Calculated properties

compound, symmetry, functional, density of electronic states at εF [per eV per atom]
SrScCu2, P4/mmm, r²SCAN, 0.91
SrAg2RhF8, P2/m, r²SCAN, 0.36
MgPd4PtSb, P4/mmm, r²SCAN, 0.27
SrAgZn2In, Imm2, r²SCAN, 0.49
TaNiPd2, I4/mmm, r²SCAN, 0.37
ZrCo2Ni, Cmcm, r²SCAN, 0.67
BaCa6Mg6, Immm, r²SCAN, 0.90
HfTa5Mn6, Cmmm, r²SCAN, 0.37
Ba2Mg3In, R-3m, r²SCAN, 0.80
MnPt5Ge, P4/mmm, r²SCAN, 0.54
Ta3S2, I4/mmm, r2SCAN+rVV10, 0.36
Ca3Ir3Zn, Cmcm, r²SCAN, 0.46